DFT results

crystal  space group  case  method  remark  result
monoclinic Ti₆NbPt₅  P2/m, #10  -  DFT-r2SCAN  -  sizes of spin moments (with spin-orbit coupling, Nb) 0.15 μB
monoclinic Y₄HfZrN₆  C2/m, #12  -  PET-MAD-S 1.6 (machine-learned potential)  -  volume 14 Å³/atom
tetragonal Y₃AgZn₂  P4/mmm, #123  -  DFT-r2SCAN  -  resistivity from phonons at 300 K (in the basal plane) 42.91 μΩ cm; resistivity from phonons at 300 K (along c) 58.04 μΩ cm; electron-phonon coupling constant λ 0.488; electrons' mean free path at 300 K 3.447 nm
Ag2CdSiSe4  I-42m  +0.5% uniaxial strain along [001]  DFT-PBEsol  -  lowest optical phonon at the zone centre (negative if imaginary) 26.91 cm⁻¹
tetragonal SrRuSi  P4/nmm, #129  -  DFT-r2SCAN  -  states at the Fermi level per eV per atom of its element (Sr 4d) 0.22; states at the Fermi level per eV per atom of its element (Ru 4d) 0.31; states at the Fermi level per eV per atom of its element (Si 3p) 0.22
triclinic C₉H₉NO₃S  P1̄, #2  -  r2SCAN+rVV10  -  mean Bader basin volume (C) 9.6 Å³; mean Bader basin volume (H) 6.1 Å³; mean Bader basin volume (O) 18.3 Å³; mean Bader basin volume (N) 11.3 Å³; mean Bader basin volume (S) 5.6 Å³
TiV4Ir5  Pmma  -  DFT-r2SCAN  -  mean Bader charge (Ti) 1.44 e; mean Bader charge (V) 1.21 e; mean Bader charge (Ir) -1.25 e
MgLaPd2Ge2  P-3m1  (10-10) surface, 11.2 Å film  DFT-PBEsol  -  work function 4.5 eV
BaO (001) (rock salt structure) covered by V (110)  -  -  r2SCAN+rVV10  -  spacing 2.16 Å
tetragonal LaAg₂Al₂  I4/mmm, #139  +3% uniaxial deformation along [110]  DFT-r2SCAN  -  lowest optical phonon at the zone centre (negative if imaginary) 51.24 cm⁻¹
monoclinic Fe₆Ge₅  C2/m, #12  -  DFT-r2SCAN  without LO-TO splitting  highest zone-center phonon 326 cm-1
rhombohedral Ca₃N₂  R3̄c, #167  n-type carriers  r2SCAN+SOC  -  highest power factor over relaxation time (300 K) 2.3 ×10¹⁰ W/(m K² s); highest power factor over relaxation time (600 K) 6.2 ×10¹⁰ W/(m K² s); highest power factor over relaxation time (900 K) 11 ×10¹⁰ W/(m K² s)
ZrTiSe2S2  Cm  1 + 1 superlattice  r2SCAN+D3(BJ)  -  mean distance from Se to its 3 nearest neighbours 2.627 Å; mean distance from S to its 3 nearest neighbours 2.486 Å
SrBiO2Br  Cmcm  Sr vacancy, in the growth that favours it most  r2SCAN with HSE06 band edges  -  formation energy with Fermi level at valence band top (charge +2) 2.20 eV; formation energy with Fermi level at valence band top (charge -1) 4.09 eV; formation energy with Fermi level at valence band top (charge -2) 5.23 eV
NaSnGaF6  P312  -  optB88-vdW  doubtful: it includes the strain energy of another functional's geometry  formation energy -2.7 eV/atom
Ba8PdAu3  R-3m  -  r2SCAN+rVV10  -  plasma frequency 2.37 eV; rms Fermi velocity 3.51 ×10⁵ m/s; resistivity times mean free path 32.8 ×10⁻¹⁶ Ω m²; lowest plasma frequency 2.33 eV; highest plasma frequency 2.38 eV; resistivity times mean free path along best axis 32.5 ×10⁻¹⁶ Ω m²
orthorhombic Ba₃NbAs₃O  Pnma, #62  -  r2SCAN+rVV10  -  rms displacement along one axis at 298 K (Ba) 0.111 Å; rms displacement along one axis at 298 K (Nb) 0.091 Å; rms displacement along one axis at 298 K (As) 0.115 Å; rms displacement along one axis at 298 K (O) 0.106 Å
monoclinic Mg₃BiN  C2/m, #12  -  DFT-r2SCAN  -  nearest neighbours (Mg–N) 2.09 Å; nearest neighbours (Mg–Bi) 2.97 Å
Ni_Ti substitutional defect at the C54 TiSi₂(311)/Si(111) interface  -  sheet concentration of 1.3×10¹⁴ atoms/cm²  DFT-HSE06  another sort of site lies lower; an idealized interface; the same calculation in r2SCAN failed its lab check  electron barrier 0.45 eV; hole barrier 0.70 eV
tetragonal ScZr₂Si₂  P4/mbm, #127  -  DFT-r2SCAN  -  plasma frequency 2.51 eV; rms Fermi velocity 2.64 ×10⁵ m/s; resistivity times mean free path 21.8 ×10⁻¹⁶ Ω m²; lowest plasma frequency 2.41 eV; highest plasma frequency 2.71 eV; resistivity times mean free path along best axis 18.9 ×10⁻¹⁶ Ω m²
orthorhombic AlBN₂  Pmn2₁, #31  at a pressure of 16 GPa  DFT-HSE06  -  computed band gap 5.7 eV
rhombohedral CsAuF₆  R3̄, #148  n-type carriers  r2SCAN+SOC  The electrons are so heavy that they may hop rather than move in bands, which the calculation assumes  highest power factor over relaxation time (300 K) 11 ×10¹⁰ W/(m K² s); highest power factor over relaxation time (600 K) 7.7 ×10¹⁰ W/(m K² s); highest power factor over relaxation time (900 K) 5.5 ×10¹⁰ W/(m K² s)
tetragonal CuInGeSe₄  I4̄, #82  -  r2SCAN+rVV10  -  nearest neighbours (Ge–Se) 2.38 Å; nearest neighbours (Cu–Se) 2.40 Å; nearest neighbours (In–Se) 2.60 Å
tetragonal Ti₄IrZn₃  P4/mmm, #123  -  DFT-r2SCAN  -  sizes of spin moments (with spin-orbit coupling, Ti) 0.24 μB